r²SCAN predicts that LaAg5F8 (No. 119) (remark: has imaginary modes) has a static relative permittivity of 10.8.
r²SCAN predicts that Sr2Zr3O8 (No. 12) (at 600 K) has a frequency at which the normalised accumulated lattice thermal conductivity for 100 nm crystallites reaches 50% of 67 1/cm and a frequency at which the normalised accumulated lattice thermal conductivity for 100 nm crystallites reaches 90% of 220 1/cm.